Simulation summary

SrSi2 (P-3m1, #164); PBEsol; volume of the unit cell (3 atoms) 68.30 Å³; volume per atom 22.77 Å³
TiO (R-3); r2SCAN; volume of the unit cell (hexagonal axes, 36 atoms) 382.3 Å³; volume per atom 10.62 Å³
CsHg (R-3m); r2SCAN+rVV10; unit-cell volume (hexagonal axes, Z = 6) 657.8 Å³; volume per atom 54.82 Å³
Ni3Sn (I4/mmm, #139); PBEsol; unit cell volume (8 atoms) 99.54 Å³; volume per atom 12.44 Å³
MgGa2SSe3 (P1, #1); r2SCAN; conventional cell volume (Z = 1) 172.8 Å³; volume per atom 24.69 Å³
HfPdCu4 (F-43m, #216); PBEsol; unit cell volume 314.4 Å³; number of atoms in the cell 24
rock-salt SnAs; r2SCAN+rVV10; unit cell volume 187.6 Å³; number of atoms in the cell 8
MnGeO3 (Pbca, #61); vdW-DF-cx; cell volume V 972.0 Å³; number of atoms in the cell 80; volume per atom 12.15 Å³
BaAl2Zr2O8 (P-3); r2SCAN; unit cell volume 230.8 Å³; number of formula units Z 1
alpha-Sc; PET-OMAD-S (machine-learned potential); cell volume (2 atoms) 47.26 Å³
CaB4O7 (Pmn21); r2SCAN; conventional cell volume (Z = 2) 193.7 Å³
NiCu5Sn2 (Pmm2, #25); PBEsol; volume of the unit cell (8 atoms) 108.4 Å³; volume per atom 13.54 Å³
CaYAgIn (F-43m); vdW-DF-C09; cell volume V (Z = 4) 395.6 Å³; volume per atom 24.72 Å³
AuAgCu2 (P4/mmm); LAK; volume of the unit cell (4 atoms) 62.71 Å³; volume per atom 15.68 Å³
AuAg2Sn (P-6m2); PBEsol+D3(BJ); unit cell volume (4 atoms) 72.03 Å³
Lu5Si3 (P6_3/mcm, #193); SCAN; conventional cell volume (Z = 2) 350.1 Å³
Li14Mn2S9 (P-3); r2SCAN; volume of the conventional unit cell (Z = 1) 423.8 Å³
YSnAs2 (P4/mmm); r2SCAN+rVV10; unit cell volume 97.56 Å³; number of formula units Z 1
SnPtO4 (I4_1md, #109); MACE-MPA-0 (machine-learned potential); volume of the conventional unit cell (24 atoms) 288.1 Å³; volume per atom 12.00 Å³
Y5Ni2Sn (I4/mcm, #140); r2SCAN; cell volume (32 atoms) 789.4 Å³; volume per atom 24.67 Å³
AgC4N3 (Ima2); r2SCAN+rVV10; unit-cell volume (32 atoms) 473.9 Å³; volume per atom 14.81 Å³
BiSbO4(OH)2 (P1); r2SCAN+D4; cell volume V 117.9 Å³; number of formula units Z 1; volume per atom 11.79 Å³
Ra2LaMoO6 (C2/m, #12); r2SCAN+U; unit-cell volume (Z = 2) 330.6 Å³
Ga2AlPAs2 (Imm2, #44); PET-MAD-S 1.6 (machine-learned potential); conventional cell volume (Z = 2) 264.1 Å³